Crystal; Space group; Functional; Result
Sc2AuAl3; P63/mmc, #194; GGA-PBEsol; "cell volume (12 atoms) 210.8 Å³; volume per atom 17.57 Å³"
Ta3NbC4; Cmmm, #65; GGA-PBE; "cell volume 177.6 Å³; number of atoms in the cell 16"
Heusler LuPd2Sn; -; r²SCAN; unit cell volume (Z = 4) 296.2 Å³
Zn4SSe2Te; P3m1, #156; SevenNet-0 (machine-learned potential); unit cell volume (8 atoms) 193.7 Å³
Ta2MnCo5B2; P4/mbm, #127; r²SCAN; conventional cell volume (Z = 2) 218.2 Å³
CaOCl; C2/m, #12; HSE06+D3(BJ); volume of the conventional unit cell (Z = 4) 225.1 Å³
L12 NiAu3; -; r²SCAN; "conventional cell volume 63.36 Å³; number of formula units Z 1"
Mn4Rh2PdPt; I4/mmm, #139; r²SCAN; cell volume V (16 atoms) 228.0 Å³
Pb2SnHg2Te5; R3m; r²SCAN; "volume of the conventional unit cell (hexagonal axes) 949.5 Å³; number of atoms in the cell 30"
Rh2Co3PtAl2; Pmmm, #47; GGA-PBEsol; "volume of the unit cell 100.6 Å³; number of atoms in the cell 8"
Sr2CaMg6N6; P-31m, #162; r²SCAN; unit cell volume (Z = 1) 209.1 Å³
Al2GaBNSb3; Amm2, #38; SevenNet-0 (machine-learned potential); "cell volume 345.2 Å³; number of formula units Z 2; volume per atom 21.57 Å³"